Computed values

WGaInO$_{6}$ (space group #163) was studied in SCAN+rVV10, where its computed VBM–CBM gap equals 3.1 eV.

Rb2Li2PaTe4 (space group C2/m) was studied in r2SCAN+rVV10, where its electron density-of-states effective mass equals 11 m_e, its effective density of states at the conduction band edge at 300 K equals 8.6e+20 per cm³, its energy offset of the next same-spin conduction band equals 0.06 eV, its DOS effective mass m*$_{DOS}$ (holes) equals 22 m_e, its VB effective density of states at 300 K equals 2.6e+21 per cm³ and its separation of the two highest valence bands in the VBM spin channel equals 0.97 eV.

Within r²SCAN, FeNa$_{3}$H$_{7}$ (space group #136) is found to have an in-plane electron effective mass m*$_{ab}$ of 0.86 m_e and an electron effective mass along c of 1.9 m_e.

Within r2SCAN+rVV10 with HSE06 band edges, the phosphorus vacancy in SnMgAsP (space group #24) is found to have a no. of unpaired e⁻ (charge +1) of 0.00, a no. of unpaired e⁻ (charge 0) of 1 and a no. of unpaired e⁻ (charge -1) of 0.00.